Computed values

We ran PBEsol on ScPtZn intermetallic (space group Cmcm, orthorhombic) and found that its bulk resistivity at room temperature is 14.2 micro-ohm cm.
We ran r²SCAN+rVV10 on Nd2GeS (space group P4/mmm, tetragonal) (remark: 4f moments left out) and found that its magnetization M is 0.00 μB/atom.
We ran PBEsol on Cu3Au-type Cu3Pt ((111) biaxial strain, ε = +0.75%) and found that its wavenumber of the lowest-lying optical phonon at the Brillouin zone centre (negative if imaginary) is 138.1 cm⁻¹.
When Ba2UO5 (barium uranium oxide) (space group C2/c, monoclinic) is calculated with r2SCAN, the magnetization M is 0.00 μB/atom.
When RhPtTi2 intermetallic (space group P4/mmm, tetragonal) is calculated with PBEsol, the mass density is 10.94 g/cm^3, the mean NN distance is 2.694 angstrom, the unit-cell parameter a is 3.257 angstrom, the c-axis length is 5.635 angstrom and the mean bond length between the Ti site and its 14 nearest neighbours is 2.876 angstrom.
When NaCl-type SrSe (uniaxial strain ∥ [110]: -2.4%) is calculated with PBE0@PBE, the calculated minimum direct energy gap is 4.273 eV. As measured, unstrained SrSe (NaCl structure, Fm-3m) has a smallest direct gap of 4.47 eV (2 K, at X).
When polydymite (Ni3S4) (uniaxial [111] strain of +3%, laterally clamped) is calculated with r2SCAN, the mean NN distance is 2.220 angstrom, the d_min(S–first shell) is 2.187 angstrom and the longest S–X distance (X = first-shell neighbor) is 2.297 angstrom.
When Ga3Pt intermetallic (space group Pm-3n, cubic) is calculated with PBEsol, the atomic volume is 15.5 Å³/atom.